DFT results

rhombohedral MnSe₂V [R3̄m] by r²SCAN → unit cell volume (hexagonal axes) 232.4 Å³, number of formula units Z 3
cubic ordered Cd₀.₇₅Zn₀.₂₅Se [P4̄3m] by r²SCAN → unit cell volume (8 atoms) 217.3 Å³
L12 Au₃Pt by r²SCAN+rVV10 → unit cell volume 66.56 Å³, number of atoms in the cell 4
rhombohedral Li₂RbSb [R3̄m] by GGA-PBEsol → cell volume V (hexagonal axes, Z = 3) 350.7 Å³
monoclinic Cl₄Ti [P2₁/c] by revPBE (remark: it relaxed far from the starting structure) → unit cell volume 1271 Å³, number of formula units Z 4, volume per atom 63.56 Å³
monoclinic Ge₂Se₃Sr [Cm] by r²SCAN+rVV10 → unit cell volume (Z = 2) 308.9 Å³
orthorhombic C₂LuNi [Amm2] by HSE06+D3 → volume of the conventional unit cell 88.64 Å³, number of formula units Z 2, volume per atom 11.08 Å³
orthorhombic N₃Sr₃Ta [Cmcm] by r²SCAN → conventional cell volume (28 atoms) 564.8 Å³
GaAlN2 [R3m] by r²SCAN → volume of the unit cell (hexagonal axes) 130.8 Å³, number of atoms in the cell 12, volume per atom 10.90 Å³
tetragonal BaCa₃Pd [I4mm] by r²SCAN+rVV10 → unit cell volume (Z = 2) 391.3 Å³
SrAu3Zn [I4mm] by r²SCAN → unit-cell volume (10 atoms) 221.1 Å³
trigonal ClI₂K₃ [P3̄m1] by MACE-MPA-0 (machine-learned potential) → volume of the unit cell 246.6 Å³, number of formula units Z 1
tetragonal ordered TiNiGe₀.₅Si₀.₅ [P4mm] by r²SCAN-L → volume of the conventional unit cell 82.05 Å³, number of atoms in the cell 6
SrCuTeF [P4/nmm] by GGA-PBEsol → unit cell volume 160.4 Å³, number of atoms in the cell 8
hexagonal BCNa [P6̄m2] by r²SCAN → volume of the unit cell 170.3 Å³, number of atoms in the cell 18
monoclinic Cd₄O₃S [Cm] by GGA-PBEsol → unit cell volume (Z = 2) 287.2 Å³
Co2GaGe [Fm-3m] by GGA-PBEsol → unit cell volume (16 atoms) 186.6 Å³
orthorhombic ordered Zn₀.₇₅Hg₀.₂₅S₀.₇₅Te₀.₁₂₅Se₀.₁₂₅ [Imm2] by PET-OMat-S (machine-learned potential) → conventional cell volume (32 atoms) 746.1 Å³
B2 ScIr [Pm-3m] by r²SCAN+rVV10 → cell volume (Z = 1) 32.81 Å³, volume per atom 16.40 Å³
Cd6HgSe3Te4 [R3m] by Stillinger-Weber (force field) → unit-cell volume (hexagonal axes, 42 atoms) 1309 Å³
orthorhombic N₂NbTi [Pmm2] by r²SCAN → unit-cell volume (4 atoms) 41.18 Å³, volume per atom 10.29 Å³
tetragonal PdRh [I4₁/amd] by HISS → unit cell volume 112.4 Å³, number of formula units Z 4
Pt2Ge2TeSe [P21] by PET-OMAD-S (machine-learned potential) → cell volume V 232.7 Å³, number of atoms in the cell 12
InNbO4 [P2/c] by CHGNet 0.3.0 (machine-learned potential) → unit cell volume 151.8 Å³, number of formula units Z 2, volume per atom 12.65 Å³
Nb3Cd [Pm-3n] by GGA-PBEsol → unit cell volume 143.3 Å³, number of formula units Z 2
monoclinic Au₅In [P2/m] by GGA-PBEsol → cell volume (6 atoms) 105.6 Å³, volume per atom 17.60 Å³
CaAgGaTe3 [Cm] by r²SCAN → cell volume (12 atoms) 419.4 Å³, volume per atom 34.95 Å³
tetragonal BLi₂Ni₂ [P4/mbm] by r²SCAN → unit cell volume (10 atoms) 109.3 Å³
NiFe2O4 [Imma] by r²SCAN+U → volume of the unit cell 590.2 Å³, number of formula units Z 8
hexagonal NbSSe [P6̄m2] by PBE+D3(BJ) → volume of the conventional unit cell 239.1 Å³, number of formula units Z 4
orthorhombic CsCuI₃ [C222₁] by GGA-PBEsol → cell volume (Z = 8) 1445 Å³
rock-salt SnS [Fm-3m] by r²SCAN+rVV10 → unit cell volume 193.1 Å³, number of atoms in the cell 8, volume per atom 24.14 Å³